AgBS₂ [C2/m] was studied in DFT-HSE06, where its volume of the unit cell (16 atoms) equals 291.0 Å³ and its volume per atom equals 18.19 Å³.
Within r2SCAN+rVV10, NiHf₂GeTe₅ [R3m] is found to have a volume of the unit cell (hexagonal axes) of 1422 Å³ and a number of atoms in the cell of 54.